First-principles data

Q: What does PBEsol give for Al2GaB2N5 (space group No. 160) (-1.5% (0001) biaxial strain)?
A: The lowest optical phonon at the zone centre (negative if imaginary) is 112.7 cm⁻¹, the mean lattice thermal conductivity at 300 K is 18.74 W/(m K), the lattice thermal conductivity across the c axis at 300 K is 20.23 W/(m K) and the mean lattice thermal conductivity at 300 K with a single isotope of each element is 19.00 W/(m K).

Q: What does HSE06 give for VCu2AuSe4 (space group No. 111)?
A: The lowest optical phonon at the zone centre (negative if imaginary) is 45.66 cm⁻¹.

Q: What does r2SCAN give for Ta2O5 (space group Cmmm)?
A: The lowest optical phonon at the zone centre (negative if imaginary) is -33.57 cm⁻¹.

Task: estimate the PET-OMAD-S (machine-learned potential) result for Sr2MgSb2 (space group No. 164).
Answer: lowest optical phonon at the zone centre (negative if imaginary) 58.77 cm⁻¹

Task: estimate the PBEsol+D3(BJ) result for HgLiAgSiTe4 (space group No. 82).
Answer: lowest optical phonon at the zone centre (negative if imaginary) 17.41 cm⁻¹

Task: estimate the rVV10 result for Zr2PbGeS6Se2 (space group Cm) (at 6 GPa).
Answer: lowest optical phonon at the zone centre (negative if imaginary) 45.28 cm⁻¹

Task: estimate the r2SCAN+rVV10 result for GeSn3O4 (space group No. 38).
Answer: lowest optical phonon at the zone centre (negative if imaginary) -74.35 cm⁻¹

Q: What does r2SCAN give for ZnS (space group R3m) (+3% biaxial strain in the (0001) plane)?
A: The lowest optical phonon at the zone centre (negative if imaginary) is 58.52 cm⁻¹.

Task: estimate the PET-OMat-S (machine-learned potential) result for RhNaTe2 (space group No. 166).
Answer: lowest optical phonon at the zone centre (negative if imaginary) 77.16 cm⁻¹, mean lattice thermal conductivity at 300 K 1.775 W/(m K), lattice thermal conductivity across the c axis at 300 K 2.393 W/(m K), lattice thermal conductivity along the c axis at 300 K 0.540 W/(m K) and mean lattice thermal conductivity at 300 K with a single isotope of each element 1.784 W/(m K)

Q: What does MACE-MPA-0 (machine-learned potential) give for AlInSrGe2 (space group No. 156)?
A: The lowest optical phonon at the zone centre (negative if imaginary) is 56.75 cm⁻¹.

Task: estimate the PBEsol result for AuCs3Br2 (space group No. 139) (at the lattice parameters of Cs3AuI2).
Answer: lowest optical phonon at the zone centre (negative if imaginary) 19.93 cm⁻¹

Q: What does PBEsol give for ZnMg6O7 (space group No. 166) (at 8 GPa)?
A: The lowest optical phonon at the zone centre (negative if imaginary) is 96.52 cm⁻¹, the mean lattice thermal conductivity at 300 K is 23.12 W/(m K), the lattice thermal conductivity across the c axis at 300 K is 27.82 W/(m K), the lattice thermal conductivity along the c axis at 300 K is 13.71 W/(m K) and the mean lattice thermal conductivity at 300 K with a single isotope of each element is 25.09 W/(m K).

Q: What does PBEsol give for Nb5W4 (space group No. 164)?
A: The lowest optical phonon at the zone centre (negative if imaginary) is 109.6 cm⁻¹.

Task: estimate the HSE06 result for K6O2S (space group No. 162).
Answer: lowest optical phonon at the zone centre (negative if imaginary) 43.26 cm⁻¹

Q: What does r2SCAN+rVV10 give for In2SnF4 (space group I4/mmm)?
A: The lowest optical phonon at the zone centre (negative if imaginary) is -51.22 cm⁻¹.

Task: estimate the PET-OMAD-S (machine-learned potential) result for In4KRb3As4H4 (space group No. 160).
Answer: lowest optical phonon at the zone centre (negative if imaginary) 39.79 cm⁻¹

Task: estimate the PET-MAD-S 1.6 (machine-learned potential) result for ScYSe2 (space group No. 160).
Answer: lowest optical phonon at the zone centre (negative if imaginary) 145.1 cm⁻¹

Task: estimate the PET-OMat-S (machine-learned potential) result for Hf2NbC3 (space group P-3m1).
Answer: lowest optical phonon at the zone centre (negative if imaginary) 117.4 cm⁻¹

Q: What does r2SCAN give for EuOH (space group R-3m)?
A: The lowest optical phonon at the zone centre (negative if imaginary) is 101.9 cm⁻¹.

Task: estimate the rVV10 result for YBiO2I2 (space group P4mm) (+3% biaxial strain in the (001) plane, other dimensions held).
Answer: lowest optical phonon at the zone centre (negative if imaginary) 26.97 cm⁻¹

Q: What does rev-vdW-DF2 give for SnPbSSe (space group No. 160)?
A: The lowest optical phonon at the zone centre (negative if imaginary) is 14.25 cm⁻¹.

Q: What does PBEsol give for RhNiRu (space group No. 107)?
A: The lowest optical phonon at the zone centre (negative if imaginary) is 171.6 cm⁻¹, the resistivity from phonons at 300 K (in the basal plane) is 10.29 μΩ cm, the resistivity from phonons at 300 K (along c) is 13.55 μΩ cm, the electron-phonon coupling constant λ is 0.413 and the electrons' mean free path at 300 K is 4.972 nm.

Task: estimate the PET-MAD-S 1.6 (machine-learned potential) result for Pd2Ta3 (space group No. 139).
Answer: lowest optical phonon at the zone centre (negative if imaginary) 101.7 cm⁻¹

Task: estimate the r2SCAN+D3(BJ) result for MnCsAs (space group No. 129) (remark: not the ground state; doubtful: it relaxed to a cell whose proportions differ from the given one's by over 8%).
Answer: lowest optical phonon at the zone centre (negative if imaginary) 44.32 cm⁻¹